Simulation summary

Task: estimate the r²SCAN with HSE06 band edges result for a S dopant on an O site in Sr6Pd5O15 (C2, no. 5) (site 2b at 0 0.32 0.5, in equilibrium with the phases into which the crystal would decompose) (remark: further charges may be stable).
Answer: formation energy with Fermi level in mid gap 8.54 eV

Task: estimate the r²SCAN with HSE06 band edges result for Se on the Zn site in ordered Cd0.25Zn0.75Se (P-43m, no. 215) (in the growth that favours it most) (remark: further charges may be stable).
Answer: formation energy with Fermi level in mid gap 1.63 eV